DFT results

- Au₂SbSn (Pm): MACE-MPA-0 (machine-learned potential) cell volume V (4 atoms) 92.13 Å³
- CsLiBr₂ (P4/nmm): PBEsol cell volume V 257.7 Å³, number of atoms in the cell 8, volume per atom 32.21 Å³
- In2IBr (P-1): HSE06+D3(BJ) (remark: doubtful: it relaxed to a cell whose proportions differ from the given one's by over 8%) cell volume V (8 atoms) 299.0 Å³
- NaYSSe (R3m): PBEsol cell volume V (hexagonal axes) 281.8 Å³, number of atoms in the cell 12, volume per atom 23.48 Å³
- CuAu₂Sb₂ (I4/mmm): PBEsol cell volume V 212.5 Å³, number of formula units Z 2
- HfOsSi (P-62m): PBEsol cell volume V (Z = 3) 138.6 Å³
- KSrTiRuO6 (F-43m): r²SCANh cell volume V (40 atoms) 470.0 Å³
- Mg₃Al₂O₆ (R3m): PET-MAD-S 1.6 (machine-learned potential) cell volume V (hexagonal axes, Z = 3) 344.9 Å³
- KNaSn4 (F-43m): r²SCAN cell volume V 722.2 Å³, number of formula units Z 4
- Ho₂Fe₁₂P₇ (P-6): PBE cell volume V (Z = 1) 251.8 Å³, volume per atom 11.99 Å³
- MgCdHg2Te4 (P4mm): BEEF-vdW cell volume V 238.7 Å³, number of formula units Z 1
- lead(II) chromate (PbCrO₄) (I4₁/amd): PBE cell volume V (24 atoms) 391.7 Å³
- TiInSb (P4/nmm): HSE06 cell volume V (6 atoms) 129.2 Å³, volume per atom 21.53 Å³
- zincblende cadmium monosulfide (F-43m): PBEsol cell volume V (8 atoms) 197.6 Å³
- Mg₅Rh₄In (P4/mmm): PET-OMat-S (machine-learned potential) cell volume V (10 atoms) 166.6 Å³
- Ge₃Si₂C₃ (Fmm2): OFR2 cell volume V 429.1 Å³, number of formula units Z 4
- NaMoTl₂F₆ (Fm-3m): MACE-MPA-0 (machine-learned potential) cell volume V 704.8 Å³, number of formula units Z 4
- Mg4HgCd2ZnSb16 (P1): r²SCAN+rVV10 cell volume V 735.1 Å³, number of formula units Z 1
- MoHfS4 (Cmmm): PBEsol cell volume V 240.7 Å³, number of formula units Z 2, volume per atom 20.06 Å³
- MgZnO₂ (Cm): rigid-ion Morse (force field) cell volume V 380.3 Å³, number of formula units Z 8
- magnesium silicon diphosphide (MgSiP₂) (Cm): r²SCAN cell volume V 335.2 Å³, number of atoms in the cell 16
- TiWO₅ (C2): PBEsol cell volume V 310.9 Å³, number of formula units Z 4, volume per atom 11.10 Å³
- PtZnSn (F-43m): r²SCAN cell volume V (Z = 4) 234.2 Å³, volume per atom 19.52 Å³
- Rb₄ZnTe₅ (C2/c): r²SCAN+rVV10 cell volume V (Z = 4) 1543 Å³